First-principles data

Task: estimate the r²SCAN result for GaGeMg2 in R3m.
Answer: conventional cell volume (hexagonal axes) 255.1 Å³ and number of formula units Z 3

Task: estimate the PBEsol result for Al3InP3Sb in Pmm2.
Answer: unit-cell volume 188.4 Å³ and number of formula units Z 1